First-principles data

According to r2SCAN, IrPtZn₄Ge₂ (P6̄m2, no. 187) has an energy above the convex hull of 54 meV per atom, a cohesive energy of 3.59 eV atom⁻¹, a total density of states (TDOS) at E_F of 0.17 per eV per atom, a Sommerfeld parameter γ from the bare DOS at E_F of 3.12 mJ/(mol K²), a theoretical density of 10.56 g/cm^3 and a SOC-corrected formation energy of -0.275 eV atom⁻¹. According to r2SCAN, Zr4Ir7Si6 (Im-3m) has an energy above the convex hull of 0.0 meV per atom, a cohesive energy of 7.00 eV atom⁻¹, a total density of states (TDOS) at E_F of 0.21 per eV per atom, a Sommerfeld parameter γ from the bare DOS at E_F of 8.3 mJ/(mol K²), a theoretical density of 11.89 g/cm^3 and a SOC-corrected formation energy of -1.061 eV atom⁻¹. At the r2SCAN level, Eu3VO6 (Cmc21) shows an energy above the convex hull of 0.0 meV per atom, a cohesive energy of 6.00 eV atom⁻¹, a total density of states (TDOS) at E_F of 0.96 per eV per atom, a Sommerfeld parameter γ from the bare DOS at E_F of 22.7 mJ/(mol K²) and a theoretical density of 6.58 g/cm^3. At the r2SCAN level, Nb₅Mo₄Rh (P4/mmm, no. 123) shows an energy above the convex hull of 28 meV per atom, a cohesive energy of 6.20 eV atom⁻¹, a total density of states (TDOS) at E_F of 0.58 per eV per atom, a Sommerfeld parameter γ from the bare DOS at E_F of 13.6 mJ/(mol K²) and a theoretical density of 9.53 g/cm^3. According to r²SCAN+rVV10, KLiHfCl₆ (P3̄1c, no. 163) has a C_V at 50 K of 80.1 J/(mol K), a C_V at 100 K of 144.9 J/(mol K), a C_V at 200 K of 195.3 J/(mol K), a C_V at 298 K of 210.6 J/(mol K), a C_V at 600 K of 220.5 J/(mol K) and a C_V at 1000 K of 223.2 J/(mol K). According to PET-OMAD-S (machine-learned potential), CaMg2BiAs (P3m1) has a standard entropy at 298.15 K of 181.55 J/(mol K). At the r²SCAN+rVV10 level, a-Si₀.₄₈Ba₀.₂₉Nb₀.₂₃O₁.₈₂₅ (remark: a learned potential made the glass) shows a phonon contribution to the entropy at 300 K of 2.38 k_B per atom and a phonon zero-point energy of 82.0 meV per atom. According to r2SCAN, TaTcIrGa (F4̄3m, no. 216) has an energy above the convex hull of 0.0 meV per atom, a cohesive energy of 6.66 eV atom⁻¹, a total density of states (TDOS) at E_F of 0.03 per eV per atom, a Sommerfeld parameter γ from the bare DOS at E_F of 0.28 mJ/(mol K²), a theoretical density of 15.03 g/cm^3 and a SOC-corrected formation energy of -0.612 eV atom⁻¹.